{"compound": "orthorhombic AlAm3S6", "space_group": "Cmc21, No. 36", "method": "r2SCAN", "n(Al 3p) per atom summed over filled states": 1.6, "n(Am 6d) per atom summed over filled states": 1.9, "n(Am 5f) per atom summed over filled states": 6.4, "normalized first moment of the occupied Am 5f projected density of states about E_F [eV]": -1.04, "n(S 3p) per atom summed over filled states": 4.6, "normalized first moment of the occupied S 3p projected density of states about E_F [eV]": -2.79}
{"compound": "cubic Bi4Ge3O12", "space_group": "I-43d, No. 220", "method": "r2SCAN", "one-dimensional r.m.s. amplitude of vibration of bismuth atoms at 0 K [Å]": 0.032, "one-dimensional r.m.s. amplitude of vibration of germanium atoms at 0 K [Å]": 0.036, "one-dimensional r.m.s. amplitude of vibration of oxygen atoms at 0 K [Å]": 0.063}
{"compound": "orthorhombic Cu2MgSnSe4", "space_group": "Pmn21, No. 31", "method": "r²SCAN shifted to the HSE06 gap", "index of refraction along a at a wavelength of 589 nm": 2.86, "n (E ∥ b, λ = 589 nm)": 3.33, "index of refraction along c at a wavelength of 589 nm": 3.08}
{"compound": "triclinic C32H30Cu2N6O6", "space_group": "P-1, No. 2", "method": "r²SCAN+rVV10", "convex hull distance ΔE_hull [meV per atom]": 196, "E_coh [eV atom⁻¹]": 5.06, "calculated density [g/cm^3]": 1.66}